Compound	Space group	Functional	Result
Mo2CoPt	I4/mmm	PBEsol+DMFT	linear specific heat coefficient γ 10.588 mJ/(mol K²)
BaSrZn$_{3}$	Cmcm, #63	r²SCAN+rVV10	ΔE$_{hull}$ 22 meV per atom; E$_{coh}$ per atom 2.04 eV atom⁻¹; total density of states (TDOS) at E$_{F}$ 0.80 per eV per atom; unrenormalised electronic heat capacity coefficient 9.45 mJ/(mol K²); ρ 4.79 g/cm³